Calculated properties

r²SCAN predicts that Na4SnO3 (sodium tin oxide) (space group Cc, monoclinic) has a C44 of 25.3 GPa, a C55 of 25.8 GPa, a C66 of 27.2 GPa, a C15 of 4.2 GPa, a C25 of -0.5 GPa and a C35 of 8.3 GPa.
r²SCAN0 predicts that pyrochlore Y2Ti2O7 (r²SCAN-relaxed geometry) has a computed VBM–CBM gap of 5.58 eV.